{"formula": "BiCuO3", "sg": "P21/c, #14", "xc": "r2SCAN", "distance to the next valence band [eV]": 0.23}